First-principles data

When a-HfO2 covered by crystalline MoNi is calculated with r²SCAN (remark: a learned potential made the glass), the metal work function after separation from the dielectric is 4.283 eV and the work of adhesion Wad for rigid separation is 2.599 J m-2. We ran r²SCAN on a-ZrO2 covered by W3Sb (remark: a learned potential made the glass) and found that its metal work function after separation from the dielectric is 4.38 eV and its work of adhesion Wad for rigid separation is 0.589 J m-2. When Sr3Ru on amorphous HfO2 is calculated with r²SCAN (remark: a learned potential made the glass), the metal work function after separation from the dielectric is 2.62 eV. We ran r²SCAN on BaTi on amorphous HfO2 (remark: a learned potential made the glass) and found that its metal work function after separation from the dielectric is 2.48 eV and its work of adhesion Wad for rigid separation is 2.65 J m-2. When a-HfO2 covered by crystalline TiC, with 4.5 interfacial O atoms per nm² is calculated with r²SCAN (remark: a learned potential made the glass), the metal work function after separation from the dielectric is 4.971 eV. When a-HfO2 covered by crystalline TaTiN2, with 2 interfacial O atoms per nm² is calculated with r²SCAN (remark: a learned potential made the glass), the metal work function after separation from the dielectric is 4.516 eV and the work of adhesion Wad for rigid separation is 3.652 J m-2. We ran r²SCAN on Al3Mo on amorphous Al2O3 (remark: a learned potential made the glass) and found that its metal work function after separation from the dielectric is 4.170 eV and its work of adhesion Wad for rigid separation is 1.403 J m-2. When a-Al2O3 covered by Sc3Si is calculated with r²SCAN (remark: a learned potential made the glass), the metal work function after separation from the dielectric is 3.126 eV and the work of adhesion Wad for rigid separation is 3.696 J m-2. We ran r²SCAN on a-HfO2 covered by crystalline W3MoN4, with 2 interfacial O atoms per nm² (remark: a learned potential made the glass) and found that its metal work function after separation from the dielectric is 5.037 eV and its work of adhesion Wad for rigid separation is 3.377 J m-2. When a-HfO2 covered by Cr3Mo is calculated with r²SCAN (remark: a learned potential made the glass), the metal work function after separation from the dielectric is 3.982 eV and the work of adhesion Wad for rigid separation is 2.851 J m-2. We ran r²SCAN on a-Al2O3 covered by crystalline NbAlC2, with 4.5 interfacial O atoms per nm² (remark: a learned potential made the glass) and found that its metal work function after separation from the dielectric is 5.009 eV. When a-Al2O3 covered by crystalline TaTi, with 2 interfacial O atoms per nm² is calculated with r²SCAN (remark: a learned potential made the glass), the metal work function after separation from the dielectric is 4.290 eV and the work of adhesion Wad for rigid separation is 3.568 J m-2.